When Ga₂In₂N₃As (space group #25) is calculated with BEEF-vdW, the ΔEf is 0.02 eV atom⁻¹.

When Fe₂Er₂Si₂C (space group #12) is calculated with r²SCAN, the ΔEf is -0.64 eV atom⁻¹.